DFT results

DFT-r2SCAN gives La2ZrRh4Sb3 [P-4m2] a formation energy relative to the convex hull of 81 meV per atom, a cohesive energy (E_coh) of 5.28 eV per atom, a total density of states (TDOS) at E_F of 0.73 per eV per atom, a γ_band of 17.2 mJ/(mol K²), a density of 8.77 g/cm³ and a DFT+SOC formation energy of -0.979 eV per atom.

r2SCAN+rVV10 predicts that amorphous Si–Al–Ca–O–N (26.8 at.% Si, 12.4 at.% Al, 2.1 at.% Ca, 28.2 at.% O and 30.6 at.% N) (remark: a learned potential made the glass) has a phonon contribution to the entropy at 300 K of 1.46 k_B per atom and a zero-point energy (ZPE) of 102 meV per atom.

DFT-r2SCAN predicts that orthorhombic Hg [Cmmm, orthorhombic] has a formation energy relative to the convex hull of 0.0 meV per atom, a cohesive energy (E_coh) of 0.47 eV per atom, a total density of states (TDOS) at E_F of 0.27 per eV per atom, a γ_band of 0.65 mJ/(mol K²), a density of 12.64 g/cm³ and a DFT+SOC formation energy of -0.006 eV per atom. In the lab, Hg (solid, R-3m) shows a cohesive energy of 15.5 kcal/mol (heat of sublimation at 0 K) and a density of 14.26 g/cm³ (single crystal, 227 K). In the lab, Hg (α, R-3m) shows a Sommerfeld coefficient of 1.79 mJ/(mol K²).

r2SCAN+rVV10 predicts that Co2PdTa4Se12 [C2/m] has a formation energy relative to the convex hull of 0.0 meV per atom, a cohesive energy (E_coh) of 4.99 eV per atom, a total density of states (TDOS) at E_F of 0.05 per eV per atom, a γ_band of 2.5 mJ/(mol K²), a density of 7.75 g/cm³ and a DFT+SOC formation energy of -0.769 eV per atom.

PBEsol+DMFT gives orthorhombic BaNi₂Ga₅ [Immm, orthorhombic] an electronic specific heat coefficient of 6.336 mJ/(mol K²).

PBEsol+DMFT gives tetragonal Rh₂CuAl [P4/mmm, tetragonal] an electronic specific heat coefficient of 12.600 mJ/(mol K²).

r2SCAN+U predicts that orthorhombic Ba₂Mn₂O₅ [Pbam, orthorhombic] has a S_vib(50 K) of 12.6 J/(mol K), a S_vib(100 K) of 51.3 J/(mol K), a S_vib(200 K) of 135.9 J/(mol K), a S_vib(298 K) of 204.3 J/(mol K), a S_vib(600 K) of 345.6 J/(mol K) and a S_vib(1000 K) of 457.2 J/(mol K).

r2SCAN+rVV10 gives CsH2TeCl8 [P-1] a formation energy relative to the convex hull of 31 meV per atom, a cohesive energy (E_coh) of 2.51 eV per atom, a total density of states (TDOS) at E_F of 0.70 per eV per atom, a γ_band of 19.8 mJ/(mol K²), a density of 2.95 g/cm³ and a DFT+SOC formation energy of -0.965 eV per atom.

PET-OMAD-S (machine-learned potential) predicts that rock-salt YAs [Fm-3m] has an average linear thermal expansion coefficient at 300 K of 8.437 ppm/K, a Grüneisen γ(300 K) of 1.286, an isobaric heat capacity C_p at T = 300 K of 48.04 J/(mol K) and a 298.15 K entropy of 68.72 J/(mol K).

DFT-r2SCAN gives rhombohedral CaSnB₂S₆ [R3̄, rhombohedral] a S_vib(50 K) of 27 J/(mol K), a S_vib(100 K) of 85 J/(mol K), a S_vib(200 K) of 185 J/(mol K), a S_vib(298 K) of 261 J/(mol K), a S_vib(600 K) of 415 J/(mol K) and a S_vib(1000 K) of 537 J/(mol K).

DFT-r2SCAN predicts that tetragonal Ba₂Zn₄GaSi₃ [P4̄m2, tetragonal] has a formation energy relative to the convex hull of 33 meV per atom, a cohesive energy (E_coh) of 3.02 eV per atom, a total density of states (TDOS) at E_F of 0.26 per eV per atom, a γ_band of 6.1 mJ/(mol K²) and a density of 5.51 g/cm³.

r2SCAN+U gives NiB2S4O16 [C2/c] a S_vib(50 K) of 28 J/(mol K), a S_vib(100 K) of 87 J/(mol K), a S_vib(200 K) of 214 J/(mol K), a S_vib(298 K) of 329 J/(mol K), a S_vib(600 K) of 612 J/(mol K) and a S_vib(1000 K) of 869 J/(mol K).

harmonic phonons (r2SCAN+U, with PBEsol+U's Born charges) predicts that monoclinic Na₂NiHfO₄ [P2/m, monoclinic] has an ω_upper/ω_lower of the lowest-lying phonon gap (r2SCAN+U, 1 if none) of 1, a phonon zero-point energy E_ZP from r2SCAN with a Hubbard U correction of 58.0 meV per atom, a vibrational entropy at 298 K (r2SCAN+U) of 164.8 J/(mol K) and a harmonic lattice specific heat at T = 298 K at the r²SCAN+U level of 162.4 J/(mol K).

DFT-r2SCAN predicts that Ta3V8Mo [P3m1] has a formation energy relative to the convex hull of 15 meV per atom, a cohesive energy (E_coh) of 5.69 eV per atom, a total density of states (TDOS) at E_F of 0.55 per eV per atom, a γ_band of 15.6 mJ/(mol K²), a density of 9.83 g/cm³ and a DFT+SOC formation energy of -0.117 eV per atom.

DFT-r2SCAN gives tetragonal Pd₂Si [I4/mmm, tetragonal] a formation energy relative to the convex hull of 61 meV per atom, a cohesive energy (E_coh) of 4.91 eV per atom, a total density of states (TDOS) at E_F of 0.36 per eV per atom, a γ_band of 2.52 mJ/(mol K²) and a density of 8.71 g/cm³. In the lab, Pd2Si (P-62m) shows a Sommerfeld coefficient of 1.659 mJ/(mol K²) (low-temperature specific heat). In the lab, Pd2Si (hexagonal, large cell, P-62m) shows a density of 9.46 g/cm³.

DFT-r2SCAN predicts that tetragonal MnNi₇Bi₂As₂ [I4/mmm, tetragonal] has a formation energy relative to the convex hull of 96 meV per atom, a cohesive energy (E_coh) of 3.94 eV per atom, a total density of states (TDOS) at E_F of 0.50 per eV per atom, a γ_band of 14.0 mJ/(mol K²), a density of 9.07 g/cm³ and a DFT+SOC formation energy of -0.082 eV per atom.